Computed values

compound & symmetry & functional & result \\
\hline
KLaW2O8 & I-4 & HSE06 hybrid DFT & unit cell volume 359.3 Å³; number of atoms in the cell 24 \\
InSmTe2 & R-3m & PET-OMat-S (machine-learned potential) & unit cell volume (hexagonal axes, Z = 3) 424.6 Å³ \\
CaSn3O(PO4)3 & P21/m & r2SCAN meta-GGA & unit cell volume 561.2 Å³; number of formula units Z 2 \\
CdZnCsBO3Cl2 & R3 & r2SCAN meta-GGA & unit cell volume (hexagonal axes) 676.2 Å³; number of atoms in the cell 27 \\
Ir2ScY4Mg & R-3m & PET-OMat-S (machine-learned potential) & unit cell volume (hexagonal axes, 24 atoms) 544.6 Å³; volume per atom 22.69 Å³ \\
KSrDyWO6 & F-43m & r2SCAN+rVV10 & unit cell volume (Z = 4) 562.0 Å³ \\
NiAs-type BaO & P63/mmc & DFT (PBEsol) & unit cell volume (Z = 2) 79.44 Å³; volume per atom 19.86 Å³ \\
ZnSe & P63mc & PET-MAD-S 1.6+D3(BJ) (machine-learned potential) & unit cell volume (Z = 8) 357.5 Å³; volume per atom 22.35 Å³ \\